DFT results

r2SCAN+D3(BJ) run on CH2ClI in Pna2_1, +1% biaxial strain in the (001) plane finished: calculated band gap = 3.8 eV